Calculated properties

Calculations on TlSrHfF7 (space group Cmcm) with r²SCAN yield a total spin moment of 0.00 μB per formula unit.
With r2SCAN+rVV10, we obtain for Bi2Zn2Mn3In4Te8 (space group Pmm2) (remark: the magnetic order is undecided) a total spin moment of 0.00 μB per formula unit.
With r²SCAN, we obtain for Hg2FeF5 (space group I-4) a total spin moment of 5.00 μB per formula unit.
With LDA, we obtain for CrGaSe3 (space group Cmc21) (remark: other calculations of this phase find no net moment) a total spin moment of 3.0 μB per formula unit.
Calculations on Sc3IrO (space group Cmcm) with r2SCAN+rVV10 yield a total spin moment of 0.00 μB per formula unit.
With r²SCAN, we obtain for ScNi2RhB (space group P4/mmm) a total spin moment of 0.00 μB per formula unit.
Calculations on CoPd (space group R-3m) with PBE yield a total spin moment of 2.20 μB per formula unit.
Calculations on Ba3Pd2PaO9 (space group P-3m1) with r²SCAN yield a total spin moment of 0.00 μB per formula unit.